Formula; Space group; Case; Theory; Remark; Result
MnAu2; I4/mmm; -; r2SCAN meta-GGA; -; "rms displacement at 298 K (Mn, c) 0.095 Å; rms displacement at 298 K (Mn, perpendicular to c) 0.092 Å; rms displacement at 298 K (Au, c) 0.086 Å; rms displacement at 298 K (Au, perpendicular to c) 0.103 Å"
C14H18N2O4S; P-1; -; r²SCAN+rVV10 shifted to the HSE06 gap; -; "refractive index at long wavelengths 1.75; electronic permittivity 3.05; refractive index at 589 nm 1.79; birefringence at long wavelengths 0.219; birefringence at 589 nm 0.264; Abbe number 23"
sodium zinc phosphate; P2_1/c; Zn antisite on the Na site (ZnNa), growth conditions giving the lowest defect formation energy; r²SCAN with HSE06 band edges; -; formation energy with Fermi level in mid gap -0.04 eV
Zn2Pt2SnO8; Pnnm; temperature: 300; r2SCAN meta-GGA; -; lattice thermal conductivity along c at 300 K by the Boltzmann equation in r2SCAN 29.10 W/(m K)
Pt2B(0001) [P6_3/mmc] on HfSi2(010) [Cmcm]; -; -; r²SCAN+rVV10; -; "work of separation 4.01 J/m²; shortest distance across 2.44 Å; contact potential 1.08 eV"
lithium nickel phosphate; Cc; -; r²SCAN+U; -; net magnetic moment 0.00 μB/atom
HfFeNiAl; F-43m; -; r2SCAN meta-GGA; -; volume 13.9 Å³/atom
Ca2(O2)F2; P6_3/mmc; -; BSE on r²SCAN; -; "linear dichroism of the O K edge 16.54 Mb; depth of the O K edge's first peak under the conduction band by the Bethe-Salpeter equation 5.6 eV"
ScZn2; P63/mmc; -; r2SCAN meta-GGA; -; "interband ε2 (3 eV) 8.7; interband ε2 (5 eV) 15"
TlPbGeO3F; P-6m2; under an applied pressure of 10 GPa; HSE06 hybrid DFT; -; calculated band gap 2.70 eV
MnFe2Ti3(PO4)6; P1; -; r²SCAN+U; -; "electron density of states mass 13 m_e; effective density of conduction states at 300 K 1.1e+21 per cm³; distance to the next conduction band of its spin 0.00 eV; hole density of states mass 15 m_e; effective density of valence states at 300 K 1.5e+21 per cm³; distance to the next valence band of its spin 0.08 eV"
Fm-3m VN(100) on F-43m CdTe(100); -; -; r²SCAN+rVV10; this method failed a lab check: work of separation; work of separation 0.57 J/m²
CaTaNb2O8; Cmmm; -; r2SCAN meta-GGA; -; "reflectance (450 nm) 17 %; reflectance (550 nm) 15 %; reflectance (633 nm) 12 %; reflectance (650 nm) 12 %"
zinc-blende gallium antimonide; -; -; DD-r²SCANH with spin-orbit coupling; -; excess of the least direct gap over the band gap by DD-r2SCANH 0.00 eV
Zr4Co2N; Fd-3m; -; GGA-PBEsol; -; bulk modulus 171 GPa
KV3O6(SeO3)2; P6_3; -; HSE06 hybrid DFT; -; "calculated least direct gap 4.15 eV; calculated band gap with spin-orbit coupling 4.08 eV"